Simulation summary

Q: What does r2SCAN meta-GGA give for Ga3Sn2 [#166]?
A: The abs. cross section per particle volume (small sphere in water, 400–700 nm) is 3.2 μm²/μm³ and the abs. cross section per particle volume (small sphere in water, 700–1350 nm) is 1.1 μm²/μm³.